DFT results

Cl4FInK2 [P4/mmm, #123]
functional: r2SCAN+rVV10
Vzz at the F nucleus: 11.9 ×10²¹ V/m²
ηQ(F): 0.00